DFT results

- C12H12N2S2 (P21, monoclinic): DFT-HSE06 calculated smallest direct band-gap energy Eg,dir 3.80 eV, calculated band gap in the presence of spin-orbit coupling 3.72 eV